First-principles data

[r²SCAN] Mg2HfO4 (Fd-3m), at 600 K: frequency below which heat is carried (50%) = 68 cm-1, frequency below which heat is carried (90%) = 251 cm-1
[HSE] Ag2CoV2Se6 (silver cobalt vanadium selenide) (C2/m, monoclinic): calculated least direct gap = 1.16 eV
[r²SCAN] Hf2NiPdCu2Al2 (P-4m2, tetragonal): permittivity at 633 nm (ε1) = -2.2, permittivity at 633 nm (ε2) = 14
[r²SCAN+rVV10 with HSE06 band edges] P63/mmc carbon(0001)/R-3m magnesium cyanamide (01-12) (remark: this method failed a lab check: a barrier's change between two metals on one substrate): electron barrier = 3.52 eV, hole barrier = 1.50 eV
[r²SCAN] Cs4Rb2Ti2O7 (cesium rubidium titanium oxide) (P21/c, monoclinic), temperature: 300: lattice thermal conductivity in its best direction at 300 K by the Boltzmann equation in r2SCAN = 0.59 W/(m K), mean lattice thermal conductivity with one isotope of each element at 300 K by the Boltzmann equation in r2SCAN = 0.57 W/(m K), share of the heat-carrying phonons' scattering that is by four-phonon collisions at 300 K by the Boltzmann equation in r2SCAN = 18.6 %, free path beyond which half of the heat is carried at 300 K by the Boltzmann equation in r2SCAN = 11.3 nm, lattice thermal conductivity along a at 300 K by the Boltzmann equation in r2SCAN = 0.59 W/(m K), lattice thermal conductivity along b at 300 K by the Boltzmann equation in r2SCAN = 0.57 W/(m K)
[r²SCAN] LaAlO3 (lanthanum aluminum oxide) (R-3c, rhombohedral), interstitial In (In_i) diffusion, rhombohedral, singly positive (remark: r2SCAN's barrier changed by -0.31 eV from the smaller supercell to the larger, so it may not be converged in the cell's size): migration barrier (within the (0 0 1) plane) = 1.01 eV, upper bound on the migration barrier (in all three dimensions) = 1.04 eV
[the study of adsorption in HSE06 (starting from r²SCAN+rVV10's structures)] NiPdP4 (nickel palladium phosphide) (P21/c, monoclinic), (010) surface: adsorption energy of CO by HSE06 = -0.30 eV
[r²SCAN+U] K3FeV2O8 (potassium iron vanadium oxide) (P-3m1, trigonal): site moments (Fe) = 4.05 μB, site moments (V) = 0.05 μB
[r²SCAN] MnPd9Pt2 (P4/mmm): field gradient Vzz (Mn) = -0.20 ×10²¹ V/m², field gradient's asymmetry (Mn) = 0.00, quadrupole coupling size (Mn) = 1.63 MHz, highest NQR line (Mn) = 0.489 MHz
[r²SCAN+rVV10] Ge5SbTe4 (I4/mmm, tetragonal): plasma frequency along a = 4.15 eV, plasma frequency along b = 4.15 eV, plasma frequency along c = 2.87 eV, highest plasma frequency of any direction = 4.15 eV
[r²SCAN] Rh-Ir-Ga-Al compound RhIrGaAl (P4mm, tetragonal): field gradient's asymmetry (Rh) = 0.00, field gradient Vzz (Ga) = -0.82 ×10²¹ V/m², field gradient's asymmetry (Ga) = 0.00, quadrupole coupling size (Ga) = 3.38 MHz, highest NQR line (Ga) = 1.69 MHz
[PET-OMat-S (machine-learned potential)] Mn2SeTe (Pmmn, orthorhombic), (001) plane strained biaxially by +3% (remark: not the ground state): energy relative to the unstrained cell = 9.534 meV/atom, mean in-plane stress, positive in tension = 2.269 GPa
[r²SCAN] Er3Os (Pnma) (remark: 4f levels left out): calculated band gap = 0.0 eV
[r²SCAN+rVV10] amorphous Ga74In16Zn10 oxide (remark: a learned potential made the glass): density = 5.659 g/cm³, Young's modulus = 111.497 GPa, mean coordination of the cations = 4.742, mean bond length = 1.954 Å, formation energy = -1.934 eV/atom
[r²SCAN + SOC] Bi2MgO6 (bismuth magnesium oxide) (P42/mnm, tetragonal), hole carriers (remark: The undoped crystal's own electrons and holes change the coefficient by 10 μV/K or more up to 10¹⁹ per cm³ at 300 K, up to 10²⁰ at 600 K and up to 10²⁰ at 900 K, and the second set's often at heavier doping and lower temperature too. Those values, of which some even have their sign reversed, hang on the gap, and on giving electrons and holes the same relaxation time. r2SCAN usually makes a gap too narrow. HSE06 gives these bands a gap of 1.09 eV): Seebeck coefficient at 600 K (doping 1e+18 per cm³) = -140 μV/K, Seebeck coefficient at 600 K (doping 1e+19 per cm³) = -62 μV/K, Seebeck coefficient at 600 K (doping 1e+20 per cm³) = 228 μV/K, Seebeck coefficient at 600 K (doping 1e+21 per cm³) = 103 μV/K
[r²SCAN] ZnGa4As4S (R3m, rhombohedral), neutral Ga vacancy, 3a site (0, 0, 0.4), Ga-rich conditions: formation energy = 3.1 eV
[SCAN+rVV10] Sc-Ir-Ag compound Sc2IrAg (Fm-3m, cubic): volume = 18 Å³/atom
[PET-OMat-S (machine-learned potential)] Ti3Bi2 (R-3m): shear modulus (Hill average) = 34.03 GPa, Young's modulus (Hill average) = 88.90 GPa, elastic constant C11 = 122.9 GPa, elastic constant C12 = 63.32 GPa, elastic constant C13 = 50.01 GPa, elastic constant C33 = 116.7 GPa
[r²SCAN+U and HSE06] ZnNi2IrO6 (zinc nickel iridium oxide) (R3, rhombohedral): largest longitudinal e = 1.72 C/m², largest longitudinal d = 18.2 pC/N, largest shear d = 34.6 pC/N, size of hydrostatic d = 3.2 pC/N, largest longitudinal g = 78.6 mV m/N, largest thickness coupling k2 = 6.2 %
[r²SCAN] Cd on CdTe(001): interface energy = 0.45 J/m²
[r²SCAN] V3AsN (Cmcm, orthorhombic): field gradient Vzz (As) = 3.31 ×10²¹ V/m², field gradient's asymmetry (As) = 0.14, quadrupole coupling size (As) = 24.9 MHz, highest NQR line (As) = 12.5 MHz, field gradient Vzz (N) = -1.47 ×10²¹ V/m², field gradient's asymmetry (N) = 0.06
[r²SCAN+U, at the ground state's structure] Ba3OSe2 (C2/c): estimated depth of Ce³⁺'s 5d level below the conduction band = 0.56 eV
[r²SCAN+U] K3Sr2UO6 (C2/m): electron mass (at 9° from the normal to the ab plane) = 3.7 m_e, electron mass (at 9° from a) = 4.6 m_e, electron mass (along b) = 5.4 m_e
[HSE06 + SOC] Ge3Te2Se (C2/m, monoclinic), hole carriers: highest power factor over relaxation time (300 K) = 38 ×10¹⁰ W/(m K² s), highest power factor over relaxation time (600 K) = 96 ×10¹⁰ W/(m K² s), highest power factor over relaxation time (900 K) = 150 ×10¹⁰ W/(m K² s)